Pt₃Se₂ (R32) / r2SCAN, intrinsic part, bands filled at 300 K / unconventional spin Hall conductivity (r²SCAN, spin polarisation along the spin flow) 77 ħ/e S/cm / intrinsic spin Hall conductivity calculated with r²SCAN 316 ħ/e S/cm